Crystal	Space group	System	Theory	Remark	Result
WFeB	Pnma	-	r2SCAN	-	phonon contribution to the Helmholtz free energy (T = 50 K) 59 meV atom⁻¹; phonon contribution to the Helmholtz free energy (T = 100 K) 57 meV atom⁻¹; phonon contribution to the Helmholtz free energy (T = 200 K) 47 meV atom⁻¹; phonon contribution to the Helmholtz free energy (T = 298 K) 29 meV atom⁻¹; phonon contribution to the Helmholtz free energy (T = 600 K) -64 meV atom⁻¹; phonon contribution to the Helmholtz free energy (T = 1000 K) -244 meV atom⁻¹
HfMoSb4	Cm	121Sb Mössbauer spectrum	r2SCAN	-	site-averaged isomer shift δIS (rel. to InSb) -0.01 mm/s
ordered SnTe₀.₅S₁.₅	C2/m, #12	Sᵢ center, in the growth regime where the defect forms most readily	r²SCAN+rVV10 with HSE06 band edges	further charges may be stable	formation energy for EF in the middle of the band gap 0.92 eV
C₉H₂₀Cl₂O₄Ti	P1̄, #2	-	r²SCAN+rVV10	-	volume per atom 9.3 Å^3/atom